We ran DFT-r2SCAN on RePCl (P21/c) and found that its enthalpy of formation is -0.46 eV per atom.

When SrMgBiH (P3m1) is calculated with DFT-r2SCAN, the enthalpy of formation is -0.69 eV per atom.

We ran r2SCAN+D3(BJ) on corundum (Al<sub>2</sub>O<sub>3</sub>) (remark: doubtful: it includes the strain energy of another functional's geometry) and found that its enthalpy of formation is -3.31 eV per atom. Experimentally, it has a formation enthalpy of -1675.7 kJ/mol (rhombohedral, 298 K).

When LiAg<sub>2</sub>NiSbO<sub>5</sub> (C2/m) is calculated with r2SCAN+U, the enthalpy of formation is -1.28 eV per atom.

When LaSBr (P2<sub>1</sub>/c) is calculated with DFT-r2SCAN, the enthalpy of formation is -2.45 eV per atom.

When CdCO3 (R3m) is calculated with DFT-r2SCAN, the enthalpy of formation is -1.36 eV per atom. When CdCO3 (otavite, R-3c) is measured, the formation enthalpy is -750.6 kJ/mol (298 K).

When NaCaBi (P63/mmc) is calculated with DFT-PBE, the enthalpy of formation is -0.68 eV per atom.

When Zr3Co4Sn (R-3m) is calculated with DFT-r2SCAN, the enthalpy of formation is -0.36 eV per atom.

We ran MACE-MPA-0 (machine-learned potential) on PbCaCd<sub>2</sub>O<sub>4</sub> (P4/mmm) and found that its enthalpy of formation is -1.40 eV per atom.

We ran DFT-PBE on LaY<sub>2</sub>NbO<sub>7</sub> (Cmcm) (remark: doubtful: it includes the strain energy of another functional's geometry) and found that its enthalpy of formation is -3.35 eV per atom.

We ran DFT-r2SCAN on OsO2 (P42/mnm) (remark: doubtful: it includes the strain energy of another functional's geometry) and found that its enthalpy of formation is -1.02 eV per atom. In the lab, it shows a formation enthalpy of -294.6 kJ/mol, or -1.018 eV/atom (tetragonal, 298 K).

When Mg<sub>3</sub>CdS<sub>4</sub> (Pmmm) is calculated with r2SCAN+rVV10, the enthalpy of formation is -1.44 eV per atom.

When NaWMoO<sub>6</sub> (P4mm) is calculated with DFT-r2SCAN, the enthalpy of formation is -2.24 eV per atom.

We ran DFT-r2SCAN on LiMgH3 (R3c) and found that its enthalpy of formation is -0.34 eV per atom.

We ran r2SCAN+rVV10 on Ag2SnBr6 (P-31m) and found that its enthalpy of formation is -0.61 eV per atom.

We ran DFT-r2SCAN on SnGeO3 (P-31m) and found that its enthalpy of formation is -1.66 eV per atom.